Simulation summary

orthorhombic Ca$_{3}$Ga$_{2}$Sn$_{2}$ (space group Immm, no. 71) by DFT (r2SCAN) -> NN Ga–Ga separation 2.39 Å, closest Ga–Sn contact distance 2.67 Å, closest Ca–Ga contact distance 3.22 Å